DFT results

TaO2F (P4/mmm) by PBE → unit cell volume (4 atoms) 61.86 Å³, volume per atom 15.47 Å³
V11Ir (Immm) by r2SCAN → unit cell volume (24 atoms) 317.4 Å³, volume per atom 13.23 Å³
Hf3Pt2FeAl3 (P-62m) by HSE06 → unit cell volume 152.4 Å³, number of formula units Z 1, volume per atom 16.93 Å³
Hg2AsCl2 (P2_1/c) by r2SCAN → unit cell volume (20 atoms) 528.6 Å³
Ta3WO6 (R3) by PBEsol → unit cell volume (hexagonal axes, 30 atoms) 333.5 Å³
CsAuClF2 (C2/m) by HSE06 (remark: doubtful: it relaxed to a cell whose proportions differ from the given one's by over 8%) → unit cell volume 595.9 Å³, number of formula units Z 4
Cu2Al2SiGeSe8 (C2) by SevenNet-0+D3(BJ) (machine-learned potential) → unit cell volume 636.7 Å³, number of formula units Z 2, volume per atom 22.74 Å³
Pd4CuIn (C2/m) by PET-OMAD-S (machine-learned potential) → unit cell volume 177.8 Å³, number of atoms in the cell 12, volume per atom 14.82 Å³